Computed values

Task: estimate the r²SCAN result for KSrAsO4·8H2O (space group I41md).
Answer: distance to the convex hull 0.0 meV per atom, cohesive energy E_c 3.82 eV per atom and crystal density 2.29 g/cm3

Q: What does r2SCAN+rVV10 give for YPoI (space group Pmmn)?
A: The distance to the convex hull is 10 meV per atom, the cohesive energy E_c is 4.21 eV per atom, the crystal density is 5.99 g/cm3 and the SOC-corrected formation energy is -1.386 eV per atom.

Q: What does r2SCAN+rVV10 give for LiTlCe2S4 (space group Cmcm)?
A: The distance to the convex hull is 26 meV per atom, the cohesive energy E_c is 4.97 eV per atom, the crystal density is 5.00 g/cm3 and the SOC-corrected formation energy is -1.830 eV per atom.

Task: estimate the r2SCAN+U result for Cs2CaPuBr6 (space group Fm-3m).
Answer: distance to the convex hull 4 meV per atom and crystal density 4.32 g/cm3

Task: estimate the r2SCAN+rVV10 result for IrSCl (space group P3m1).
Answer: distance to the convex hull 47 meV per atom, cohesive energy E_c 4.58 eV per atom, crystal density 7.39 g/cm3 and SOC-corrected formation energy -0.571 eV per atom

Task: estimate the r²SCAN result for Hf(SeO3)2 (space group P21/c).
Answer: distance to the convex hull 0.0 meV per atom, cohesive energy E_c 4.97 eV per atom, crystal density 5.08 g/cm3 and SOC-corrected formation energy -1.807 eV per atom

Task: estimate the r²SCAN result for Ba2TiNbS6 (space group R-3m).
Answer: distance to the convex hull 27 meV per atom, cohesive energy E_c 5.13 eV per atom and crystal density 4.34 g/cm3

Q: What does r²SCAN give for Na3Ca2NbO6 (space group Fddd)?
A: The distance to the convex hull is 0.0 meV per atom, the cohesive energy E_c is 5.28 eV per atom and the crystal density is 3.69 g/cm3.

Task: estimate the r2SCAN+rVV10 result for CeS2I2 (space group P-1).
Answer: distance to the convex hull 12 meV per atom, cohesive energy E_c 3.97 eV per atom, crystal density 4.46 g/cm3 and SOC-corrected formation energy -1.291 eV per atom

Q: What does r2SCAN+rVV10 give for C6H14N4O6 (space group P21/c)?
A: The distance to the convex hull is 110 meV per atom, the cohesive energy E_c is 4.45 eV per atom and the crystal density is 1.59 g/cm3.

Task: estimate the r²SCAN result for CaTcF6 (space group R-3).
Answer: distance to the convex hull 0.0 meV per atom, cohesive energy E_c 4.86 eV per atom and crystal density 3.27 g/cm3

Task: estimate the r2SCAN+rVV10 result for MgAsS2Br (space group C2/m).
Answer: distance to the convex hull 21 meV per atom, cohesive energy E_c 3.42 eV per atom and crystal density 3.67 g/cm3